Computed values

When NaYMgWO6 (space group P2_1, no. 4) is calculated with r2SCAN (remark: signs depend on the cell's orientation), the nonlinear optical coefficient d22 is 1.48 pm/V, the nonlinear optical coefficient d16 is -0.82 pm/V, the nonlinear optical coefficient d14 is 0.38 pm/V and the nonlinear optical coefficient d23 is 0.05 pm/V.
We ran r2SCAN on TlSr2TaO6 (space group P2_1/c, no. 14) and found that its number of electrons in occupied 6s states per Tl atom is 0.8, its normalized first moment of the occupied Tl 6s projected density of states about the VBM is -5.66 eV, its number of electrons in occupied 6p states per Tl atom is 0.7, its normalized first moment of the occupied Tl 6p projected density of states about the VBM is -3.07 eV, its number of electrons in occupied 5d states per Ta atom is 2.4 and its normalized first moment of the occupied Ta 5d projected density of states about the VBM is -3.20 eV.
We ran r²SCAN+U on MgTi4O8 (space group F-43m, no. 216) and found that its maximum spin moment within an atomic sphere is 0.55 μ_B, its average spin splitting within 1 eV below the valence band maximum is 0.007 eV, its mean spin-splitting energy over the first 1 eV of the unoccupied bands is 0.015 eV and its energy of the most stable non-altermagnetic spin configuration with respect to the most stable altermagnetic one is 1.8 meV per magnetic atom.
We ran r²SCAN + SOC on CB electrons in HgZn3S4 (space group P-43m, no. 215) and found that its S (900 K, doping 1e+18 cm⁻³) is -412 uV/K, its S (900 K, doping 1e+19 cm⁻³) is -222 uV/K and its S (900 K, doping 1e+20 cm⁻³) is -81 uV/K.
When the (110) facet of Ag2GeTe3 (space group Cmc2_1, no. 36) (film thickness 13.2 Å) is calculated with HSE06, the surface energy γ is 0.18 J m⁻².
We ran HSE06 + SOC on holes in Sr2Zn2Sb2O (space group P63/mmc) and found that its S (900 K, doping 1e+18 cm⁻³) is 460 uV/K, its S (900 K, doping 1e+19 cm⁻³) is 289 uV/K and its S (900 K, doping 1e+20 cm⁻³) is 130 uV/K.
We ran PBEsol+DMFT on the (110) surface of Hf2CrRh (space group P4/mmm) (9.0 Å film) and found that its maximum long-time d-shell magnetic moment in the paramagnetic phase is 3.375 μ_B and its max. instantaneous d moment is 3.647 μ_B.
We ran r²SCAN+rVV10 on K2CeBr4Cl2 (space group C2/m, no. 12) and found that its DOS effective mass md* of the conduction band is 40 m_0, its CB effective density of states at room temperature is 6.4e+21 per cm³, its ΔE to next CB is 0.18 eV, its hole effective mass mh* is 1.7 m_0, its hole DOS effective mass is 3.5 m_0 and its effective density of states for holes at room temperature is 1.6e+20 per cm³.
We ran r2SCAN on ScZr2N3 (space group P-3m1, no. 164) and found that its volume per atom is 11.8 Å3/atom.
When TiO2 (space group Pnma, no. 62) is calculated with r2SCAN, the convex hull distance ΔE_hull is 88 meV/atom, the cohesive energy of the solid is 6.69 eV atom⁻¹ and the ρ is 3.86 g/cm3. Experimentally, TiO2 (phase not stated) has a cohesive energy of 458 kcal/mol (experimental atomization energy). Experimentally, TiO2 (tetragonal) has a density of 4.25 g/cm³ (theoretical (fully dense)).
When TaTe4 (space group P4/mcc) is calculated with PET-OMAD-S (machine-learned potential), the lowest zone-center optical phonon frequency (negative if imaginary) is 67.51 1/cm.
When a defect pair of a N-on-O substitution and a Si-on-Al substitution in theta-Al2O3 is calculated with PBE0, the trap level Et − Ev (+/2+) is 0.87 eV and the trap level Et − Ev (0/+) is 2.05 eV.
We ran r²SCAN+rVV10 on a neutral Au-on-In antisite defect (10-fold site) in AuAg4In7 (space group Amm2, no. 38) (24-atom supercell, elemental reference states) (remark: doubtful: it includes the strain energy of another functional's geometry) and found that its formation energy is 0.02 eV.
We ran r2SCAN on LiYbTe2 (space group Fd-3m) (remark: doubtful: two programs disagree under PBEsol; 4f levels left out) and found that its calculated band gap is 1.38 eV.
We ran r2SCAN on BaMg2PtGe (space group I4mm, no. 107) and found that its Ba 5d partial density of states at the Fermi level per eV per Ba atom is 0.67, its Pt 5d partial density of states at the Fermi level per eV per Pt atom is 0.14, its Ge 4s partial density of states at the Fermi level per eV per Ge atom is 0.033 and its Ge 4p partial density of states at the Fermi level per eV per Ge atom is 0.60.
We ran HSE06 on half-Heusler VRuSb (space group F-43m) and found that its calculated minimum vertical gap between the valence and conduction bands is 1.75 eV, its calculated energy gap including spin-orbit interaction is 1.05 eV and its calculated direct gap Eg,dir with spin-orbit coupling included is 1.62 eV.